Computed values

Crystal, Space group, Method, Remark, Result
TaInBaO5, "C2/c, No. 15", r2SCAN+D3(BJ)-ATM, -, unit cell volume 496.9 Å³; number of formula units Z 4
Bi2Sn, "R-3m, No. 166", DFT-r2SCAN, -, unit cell volume (hexagonal axes) 667.3 Å³; number of atoms in the cell 18; volume per atom 37.07 Å³
Lu3CP, Cmcm, DFT-r2SCAN, -, unit cell volume 380.2 Å³; number of formula units Z 4; volume per atom 19.01 Å³
HfAs, "Fm-3m, No. 225", DFT-r2SCAN, -, unit cell volume (Z = 4) 156.7 Å³; volume per atom 19.59 Å³
Ge3SeTe2, "Immm, No. 71", DFT-PBEsol, -, unit cell volume (Z = 2) 291.6 Å³
TaFeSn2O6, "P4/mmm, No. 123", SevenNet-0 (machine-learned potential), not the ground state, unit cell volume 129.5 Å³; number of formula units Z 1
Cs2K2SSe, "P4mm, No. 99", DFT-HSE06, -, unit cell volume 243.8 Å³; number of formula units Z 1; volume per atom 40.64 Å³
InVZrC, "P-3m1, No. 164", DFT-r2SCAN, -, unit cell volume 127.5 Å³; number of formula units Z 2; volume per atom 15.93 Å³